compound & space group & case & theory & result \\
\hline
Mg2HfN2 & P-3m1 & - & Eliashberg theory (on r2SCAN's linear response, with PBEsol's spin-orbit correction) & electronic heat capacity coefficient calculated with r2SCAN, after any correction for spin-orbit interaction 2.51 mJ/(mol K²); T_c (anisotropic Eliashberg, r2SCAN, any SOC correction included) 0.0 K; electron-phonon mass enhancement parameter λ 0.25; isotropic Eliashberg T_c 0.0 K; λ⟨ω²⟩ (r2SCAN, with any SOC correction) 557 meV²; logarithmic average phonon frequency ω_log in r2SCAN, including any spin-orbit correction 37.2 meV \\
Ti4AlN2 & Cmcm & - & r2SCAN with the coupling to phonons & electronic heat capacity coefficient calculated with r2SCAN, after any correction for spin-orbit interaction 10.61 mJ/(mol K²) \\
MgTi₃N₄ & Pm3̄m, #221 & spin-orbit: if heavy & r2SCAN with the coupling to phonons & electronic heat capacity coefficient calculated with r2SCAN, after any correction for spin-orbit interaction 6.94 mJ/(mol K²) \\
NbPtSi & Pnma, #62 & - & Eliashberg theory (on r2SCAN's linear response, with PBEsol's spin-orbit correction) & electronic heat capacity coefficient calculated with r2SCAN, after any correction for spin-orbit interaction 6.27 mJ/(mol K²); T_c (anisotropic Eliashberg, r2SCAN, any SOC correction included) 4.5 K; electron-phonon mass enhancement parameter λ 0.74; isotropic Eliashberg T_c (r2SCAN, SOC-corrected where applicable) 4.3 K; r2SCAN Fermi-surface spread of the superconducting gap Δ_k, including any spin-orbit correction 37 %; clean-limit London penetration depth (r2SCAN, with any spin-orbit correction) 104 nm \\
V5SiC2 & I4/mcm & - & r2SCAN with the coupling to phonons & electronic heat capacity coefficient calculated with r2SCAN, after any correction for spin-orbit interaction 9.59 mJ/(mol K²) \\
MgSc5S6 & P-3m1 & spin-orbit: if heavy & r2SCAN with the coupling to phonons & electronic heat capacity coefficient calculated with r2SCAN, after any correction for spin-orbit interaction 23.25 mJ/(mol K²) \\
Y₂AlGe₂Si & Pnma, #62 & - & r2SCAN with the coupling to phonons & electronic heat capacity coefficient calculated with r2SCAN, after any correction for spin-orbit interaction 8.75 mJ/(mol K²) \\
In₄Te₂Se₃ & C2/m, #12 & - & Eliashberg theory (on r2SCAN's linear response, with PBEsol's spin-orbit correction) & electronic heat capacity coefficient calculated with r2SCAN, after any correction for spin-orbit interaction 8.92 mJ/(mol K²); T_c (anisotropic Eliashberg, r2SCAN, any SOC correction included) 1.5 K; electron-phonon mass enhancement parameter λ 0.58; isotropic Eliashberg T_c 1.4 K; clean-limit London penetration depth (r2SCAN, with any spin-orbit correction) 70 nm; clean-limit coherence length (r2SCAN, with any SOC correction) 437 nm \\